Calculated properties

Y3GaSe2 (Immm, no. 71); r2SCAN (remark: without scattering by electrons; metallic, and in good metals electrons carry most of the heat; the lattice part leaves out scattering by electrons, so may be too high); lattice thermal conductivity along the a axis at 300 K from the Boltzmann transport equation with r2SCAN: 17.97 W/(m K); r2SCAN lattice thermal conductivity κ_L in the b direction at 300 K from the phonon Boltzmann equation: 25.06 W/(m K); r2SCAN BTE lattice thermal conductivity along c at 300 K: 16.00 W/(m K); directionally averaged lattice thermal conductivity κ_l at 300 K for a monoisotopic composition (Peierls–Boltzmann equation, r2SCAN): 20.64 W/(m K); max. principal κ_L (300 K, BTE, r2SCAN): 25.06 W/(m K)
MgRh6Cu (C2/m); r2SCAN; cell volume per atom: 13.7 A^3/atom